{"formula": "In₃Zn₂CdLi₃As₃P₃", "sg": "Pmm2", "xc": "DFT (r2SCAN)", "electron mass in the lightest direction [mₑ]": 0.07, "electron mass in the heaviest direction [mₑ]": 0.09, "density-of-states mass of the electrons [mₑ]": 0.07, "electrons' distance to the next band at their edge [eV]": 0.83, "electrons' least distance to the next band, among the states near their edge [eV]": 0.75, "distance from the electrons' edge to the other spin's [eV]": 0.00}